Task: estimate the HSE06 result for zirconium germanate in No. 65.
Answer: cell volume 132.6 Å³, number of atoms in the cell 12 and volume per atom 11.05 Å³

Q: What does BEEF-vdW give for Ni5Al3Si7 in No. 5?
A: The cell volume is 412.5 Å³ and the number of formula units Z is 2.

Q: What does MACE-MPA-0 (machine-learned potential) give for Li7Nb12O24 in No. 2?
A: The cell volume is 496.9 Å³ and the number of formula units Z is 1.

Task: estimate the r2SCAN+rVV10 result for AuScTe3 in No. 62.
Answer: cell volume (20 atoms) 595.0 Å³

Q: What does PET-OMat-S (machine-learned potential) give for Si in Pm-3m?
A: The cell volume (1 atom) is 16.13 Å³ and the volume per atom is 16.13 Å³.

Task: estimate the PBE result for InGaAl2N4 in No. 111.
Answer: cell volume 97.95 Å³ and number of atoms in the cell 8

Q: What does r²SCAN give for LiPt2 in No. 227?
A: The cell volume (Z = 8) is 401.5 Å³.

Task: estimate the PBEsol result for C40 niobium disilicide in No. 181.
Answer: cell volume 129.4 Å³ and number of atoms in the cell 9

Task: estimate the SevenNet-l3i5 (machine-learned potential) result for magnesium metasilicate in No. 12.
Answer: cell volume (Z = 4) 188.4 Å³

Task: estimate the r²SCAN result for HfTi2Sn3B2O9N2 in No. 149.
Answer: cell volume (Z = 2) 608.8 Å³ and volume per atom 16.02 Å³

Task: estimate the MACE-MPA-0 (machine-learned potential) result for CaMgPt6O8 in No. 200.
Answer: cell volume 196.2 Å³ and number of formula units Z 1

Task: estimate the r²SCAN result for Pr3Y2Pt3 in P63/mcm.
Answer: cell volume 412.8 Å³, number of atoms in the cell 16 and volume per atom 25.80 Å³

Task: estimate the PET-OMat-S (machine-learned potential) result for Mg4MnSe4Te in No. 82.
Answer: cell volume 559.4 Å³ and number of atoms in the cell 20

Task: estimate the rev-vdW-DF2 result for ordered GeS0.5Se0.5 in No. 11.
Answer: cell volume 177.4 Å³ and number of atoms in the cell 8

Task: estimate the r²SCAN result for Zr2FeCoIr2Al2 in No. 115.
Answer: cell volume (Z = 1) 119.5 Å³

Task: estimate the PBE+U result for YTiO3 in No. 221.
Answer: cell volume 59.19 Å³, number of atoms in the cell 5 and volume per atom 11.84 Å³

Q: What does PET-OMAD-S+D3(BJ) (machine-learned potential) give for In2GaAsSb2 in No. 44?
A: The cell volume (Z = 2) is 350.6 Å³.

Task: estimate the r2SCAN+rVV10 result for Cs2CdGeTe4 in I-42m.
Answer: cell volume (16 atoms) 604.6 Å³

Q: What does r2SCAN+rVV10 give for Sr2Lu2S5 in No. 38?
A: The cell volume is 884.9 Å³, the number of atoms in the cell is 36 and the volume per atom is 24.58 Å³.

Task: estimate the LDA result for Sn2Ge4Te3Se3 in No. 8.
Answer: cell volume 613.1 Å³ and number of atoms in the cell 24

Q: What does r²SCAN give for Sc5SbBi4 in I4/m?
A: The cell volume (Z = 2) is 537.0 Å³.

Q: What does r²SCAN give for CuAu-ordered Ga2AsP?
A: The cell volume is 85.80 Å³ and the number of formula units Z is 1.

Q: What does r2SCAN+D3(BJ) give for LaLu2F3At6 in No. 8?
A: The cell volume is 724.8 Å³ and the number of atoms in the cell is 24.

Task: estimate the HSE06 result for Pd5Zn in No. 65.
Answer: cell volume (Z = 2) 176.6 Å³